Simulation summary

TPSS gives Mg6SiSn2 [Immm, orthorhombic] a conventional cell volume (Z = 2) of 442.6 Å³. r2SCAN meta-GGA predicts that Y4C2TeSe [P-6m2, hexagonal] has a conventional cell volume of 171.0 Å³ and a number of formula units Z of 1. r2SCAN meta-GGA predicts that PbLi [Fd-3m, cubic] has a unit cell volume of 404.7 Å³ and a number of atoms in the cell of 16. r2SCAN+D4 predicts that TaVO5 [Pnma] has a unit cell volume (Z = 4) of 458.4 Å³. DFT (PBE) gives Si3Ge5 [P-43m] a volume of the conventional unit cell of 180.2 Å³ and a number of atoms in the cell of 8. PET-OMat-S+D3(BJ) (machine-learned potential) predicts that AlGa4AsN6 [R3, rhombohedral] has a volume of the unit cell (hexagonal axes) of 428.0 Å³ and a number of atoms in the cell of 36. PET-OMat-S (machine-learned potential) predicts that wurtzite AlAs [P63mc] has a cell volume of 94.22 Å³, a number of formula units Z of 2 and a volume per atom of 23.55 Å³. PET-OMat-S (machine-learned potential) predicts that Cs2Te5 [C2/m] has a cell volume V (14 atoms) of 630.8 Å³. r2SCAN meta-GGA predicts that CrV7 [I4/mmm, tetragonal] has a unit cell volume (Z = 2) of 207.6 Å³ and a volume per atom of 12.98 Å³. r2SCAN meta-GGA gives SnSrBaO4 [Cmc2_1, orthorhombic] a cell volume (Z = 4) of 440.3 Å³. rVV10 gives TaWTe4 [R3m, rhombohedral] a unit-cell volume (hexagonal axes) of 492.9 Å³, a number of atoms in the cell of 18 and a volume per atom of 27.38 Å³. r2SCAN+rVV10 predicts that ZrMnP2S [P21/m] has a volume of the conventional unit cell (Z = 16) of 1278 Å³ and a volume per atom of 15.97 Å³. PET-OMat-S (machine-learned potential) predicts that CaCO3 [Ama2, orthorhombic] has a unit cell volume of 256.9 Å³ and a number of formula units Z of 4. r2SCAN meta-GGA gives Rb3LaV2O8 [P21/m] a unit cell volume (28 atoms) of 481.6 Å³. r2SCAN meta-GGA predicts that In4Al2AsBi5 [P3m1] has a unit-cell volume (12 atoms) of 416.4 Å³. DFT (PBE) predicts that WF3 [R-3c, rhombohedral] (remark: doubtful: it relaxed to a cell whose proportions differ from the given one's by over 8%) has a cell volume (hexagonal axes) of 344.5 Å³ and a number of atoms in the cell of 24. r2SCAN meta-GGA predicts that GaCu2Y [P6_3/mmc, hexagonal] has a conventional cell volume (Z = 2) of 136.2 Å³ and a volume per atom of 17.03 Å³. revPBE gives Ga4InN5 [I-4m2, tetragonal] a volume of the conventional unit cell of 255.5 Å³, a number of formula units Z of 2 and a volume per atom of 12.77 Å³. r2SCAN meta-GGA predicts that YPd2Sn [Pna21] has a cell volume V (16 atoms) of 329.0 Å³. DFT (PBEsol) predicts that Ga2AgCuV4 [Pm, monoclinic] has a unit cell volume of 109.7 Å³, a number of formula units Z of 1 and a volume per atom of 13.71 Å³. DFT (PBE) predicts that SnZrHfO6 [P3m1, trigonal] has a unit cell volume of 100.4 Å³ and a number of formula units Z of 1. sX-LDA predicts that AlInSb2 [P3m1, trigonal] has a unit-cell volume (4 atoms) of 122.9 Å³. DFT (PBEsol) predicts that NiMoNb3Ti [I4/mmm, tetragonal] has a unit cell volume (Z = 4) of 377.6 Å³. DFT (PBEsol) predicts that InZn2YMg [I-4m2, tetragonal] has a volume of the conventional unit cell of 203.3 Å³ and a number of atoms in the cell of 10. DFT (PBE) gives SiGe5N8 [Pm, monoclinic] a conventional cell volume of 176.1 Å³, a number of atoms in the cell of 14 and a volume per atom of 12.58 Å³. PET-OMat-S (machine-learned potential) predicts that Sn6Ni2Co [I4/mmm, tetragonal] has a cell volume of 365.9 Å³, a number of atoms in the cell of 18 and a volume per atom of 20.33 Å³. DFT (PBEsol) gives ZrTaSi2 [Pmmm] a conventional cell volume (4 atoms) of 65.75 Å³. non-SCC DFTB (tight binding) predicts that SiO2 [P6_522, hexagonal] has a conventional cell volume of 310.1 Å³ and a number of atoms in the cell of 18. r2SCAN+rVV10 gives Co4CaSrC4 [I422, tetragonal] a unit cell volume (20 atoms) of 297.1 Å³. optPBE-vdW predicts that HgCdPd2Y2Ge4 [C222, orthorhombic] has a unit cell volume of 406.4 Å³, a number of formula units Z of 2 and a volume per atom of 20.32 Å³. DFT (PBEsol) predicts that Cu2MgSiSe4 [Pmn2_1, orthorhombic] has a unit cell volume of 346.2 Å³, a number of atoms in the cell of 16 and a volume per atom of 21.64 Å³. r2SCAN+rVV10 gives ThS2O8 [I4/m, tetragonal] a volume of the unit cell of 332.6 Å³ and a number of formula units Z of 2.